r²SCAN+rVV10 run on monoclinic FeVSe2 (P21/c, #14) finished: shortest Fe–Fe distance = 2.33 angstrom, shortest Fe–Se distance = 2.40 angstrom, shortest V–Se distance = 2.55 angstrom
r2SCAN run on rhombohedral Sr2EuBiO6 (R-3, #148) finished: shortest Bi–O distance = 2.10 angstrom, shortest Eu–O distance = 2.28 angstrom, shortest Sr–O distance = 2.50 angstrom